First-principles data

Within r2SCAN meta-GGA, CrCoPt2 (I4/mmm) is found to have a CIELAB lightness L* of 84, a color coordinate a* of 1, a CIE 1976 b* coordinate of 6 and a C* value in CIELAB color space of 6.

Within r2SCAN meta-GGA, Mn3Ni9Ga3Al (Pm-3m) is found to have a CIELAB lightness L* of 76, a color coordinate a* of -2, a CIE 1976 b* coordinate of 3 and a C* value in CIELAB color space of 3.

Sn2Te2Se (R-3m) was studied in r2SCAN+rVV10, where its CIELAB lightness L* equals 69, its color coordinate a* equals 13, its CIE 1976 b* coordinate equals -3 and its C* value in CIELAB color space equals 13.

SrMg5Au3 (Cmcm) was studied in r2SCAN meta-GGA, where its CIELAB lightness L* equals 88, its color coordinate a* equals 0.00, its CIE 1976 b* coordinate equals 4 and its C* value in CIELAB color space equals 4.

Within r2SCAN meta-GGA, Zr6Ni20P13 (P-6) is found to have a CIELAB lightness L* of 74, a color coordinate a* of 3, a CIE 1976 b* coordinate of 3 and a C* value in CIELAB color space of 4.

SrCu2Al9 (I4_1/amd) was studied in r2SCAN meta-GGA, where its CIELAB lightness L* equals 90, its color coordinate a* equals 1, its CIE 1976 b* coordinate equals 2 and its C* value in CIELAB color space equals 2.

Sc3PdGa5 (P-62m) was studied in r2SCAN meta-GGA, where its CIELAB lightness L* equals 79, its color coordinate a* equals 2, its CIE 1976 b* coordinate equals 2 and its C* value in CIELAB color space equals 2.

Within r2SCAN+rVV10, TiTaSe4 (C2/m) is found to have a CIELAB lightness L* of 65, a color coordinate a* of 7, a CIE 1976 b* coordinate of 16 and a C* value in CIELAB color space of 17.

Within r2SCAN meta-GGA, CuP2 (Pna21) is found to have a CIELAB lightness L* of 63, a color coordinate a* of 11, a CIE 1976 b* coordinate of 9 and a C* value in CIELAB color space of 14.

BaLa4Te5 (C2/m) was studied in r2SCAN+rVV10, where its CIELAB lightness L* equals 45, its color coordinate a* equals 17, its CIE 1976 b* coordinate equals -1 and its C* value in CIELAB color space equals 17.

Within r2SCAN meta-GGA, AuIn2S (R-3m) is found to have a CIELAB lightness L* of 82, a color coordinate a* of 0.00, a CIE 1976 b* coordinate of 4 and a C* value in CIELAB color space of 4.

Within r2SCAN meta-GGA, Fe2AuAl3 (P4/mmm) is found to have a CIELAB lightness L* of 77, a color coordinate a* of 5, a CIE 1976 b* coordinate of 9 and a C* value in CIELAB color space of 11.

Nb3V3Rh2 (Pmm2) was studied in r2SCAN meta-GGA, where its CIELAB lightness L* equals 86, its color coordinate a* equals -1, its CIE 1976 b* coordinate equals 5 and its C* value in CIELAB color space equals 5.

YPdGa5 (P4/mmm) was studied in r2SCAN meta-GGA, where its CIELAB lightness L* equals 84, its color coordinate a* equals -3, its CIE 1976 b* coordinate equals 1 and its C* value in CIELAB color space equals 3.

Within r2SCAN meta-GGA, MnRuZn2 (I4/mmm) is found to have a CIELAB lightness L* of 79, a color coordinate a* of -3, a CIE 1976 b* coordinate of -3 and a C* value in CIELAB color space of 4.

Sc5Mg4Au (P4/mmm) was studied in r2SCAN meta-GGA, where its CIELAB lightness L* equals 79, its color coordinate a* equals 1, its CIE 1976 b* coordinate equals 1 and its C* value in CIELAB color space equals 1.

BaIrGa3 (Pm-3m) was studied in r2SCAN meta-GGA, where its CIELAB lightness L* equals 72, its color coordinate a* equals 3, its CIE 1976 b* coordinate equals -4 and its C* value in CIELAB color space equals 5.

CaMg5Ag2 (Immm) was studied in r2SCAN meta-GGA, where its CIELAB lightness L* equals 91, its color coordinate a* equals 1, its CIE 1976 b* coordinate equals 1 and its C* value in CIELAB color space equals 2.

YZr2Cu (P4mm) was studied in r2SCAN meta-GGA, where its CIELAB lightness L* equals 79, its color coordinate a* equals 8, its CIE 1976 b* coordinate equals 1 and its C* value in CIELAB color space equals 8.

Pd3Ag2S (P4_132) was studied in r2SCAN meta-GGA, where its CIELAB lightness L* equals 71, its color coordinate a* equals -1, its CIE 1976 b* coordinate equals 1 and its C* value in CIELAB color space equals 1.

Sr3In8Al3 (Immm) was studied in r2SCAN meta-GGA, where its CIELAB lightness L* equals 86, its color coordinate a* equals -1, its CIE 1976 b* coordinate equals -1 and its C* value in CIELAB color space equals 2.

CaAgZn (Ima2) was studied in r2SCAN meta-GGA, where its CIELAB lightness L* equals 87, its color coordinate a* equals -3, its CIE 1976 b* coordinate equals 6 and its C* value in CIELAB color space equals 7.

Within r2SCAN meta-GGA, TaPt3 (Pmmn) is found to have a CIELAB lightness L* of 77, a color coordinate a* of 0.00, a CIE 1976 b* coordinate of -2 and a C* value in CIELAB color space of 2.

Pd5AlI2 (I4/mmm) was studied in r2SCAN+rVV10, where its CIELAB lightness L* equals 79, its color coordinate a* equals -1, its CIE 1976 b* coordinate equals 7 and its C* value in CIELAB color space equals 7.

Within r2SCAN meta-GGA, NiPdSe (Pnma) is found to have a CIELAB lightness L* of 78, a color coordinate a* of 1, a CIE 1976 b* coordinate of 7 and a C* value in CIELAB color space of 7.

Within r2SCAN meta-GGA, Ba3SrAl8 (R3m) is found to have a CIELAB lightness L* of 81, a color coordinate a* of 2, a CIE 1976 b* coordinate of 0.00 and a C* value in CIELAB color space of 2.

Ni7Ge (P-6m2) was studied in r2SCAN meta-GGA, where its CIELAB lightness L* equals 85, its color coordinate a* equals -2, its CIE 1976 b* coordinate equals 5 and its C* value in CIELAB color space equals 5.

Within r2SCAN meta-GGA, YSc5Zn4 (P4/mmm) is found to have a CIELAB lightness L* of 75, a color coordinate a* of 2, a CIE 1976 b* coordinate of 0.00 and a C* value in CIELAB color space of 2.

Cu3Au4Al (I4/mmm) was studied in r2SCAN meta-GGA, where its CIELAB lightness L* equals 85, its color coordinate a* equals 8, its CIE 1976 b* coordinate equals 19 and its C* value in CIELAB color space equals 21.

Within r2SCAN meta-GGA, V3Mn2Fe (P4/mmm) is found to have a CIELAB lightness L* of 75, a color coordinate a* of 0.00, a CIE 1976 b* coordinate of 0.00 and a C* value in CIELAB color space of 0.00.

Y6ON5 (C2/m) was studied in r2SCAN meta-GGA, where its CIELAB lightness L* equals 42, its color coordinate a* equals -7, its CIE 1976 b* coordinate equals -18 and its C* value in CIELAB color space equals 19.

RhUS3 (Pnma) was studied in r2SCAN meta-GGA, where its CIELAB lightness L* equals 68, its color coordinate a* equals 1, its CIE 1976 b* coordinate equals 2 and its C* value in CIELAB color space equals 2.